Q: What does r²SCAN+rVV10 give for K2Bi2O5 in Ima2, No. 46 (remark: without spin-orbit coupling)?
A: The calculated band gap is 0.00 eV.